Ag7Cu in C2/m | r2SCAN+rVV10 | unit cell volume 260.3 Å³ | number of atoms in the cell 16 | volume per atom 16.27 Å³
S4Sc5Si in I4/m | DFT-r2SCAN | unit cell volume 367.4 Å³ | number of atoms in the cell 20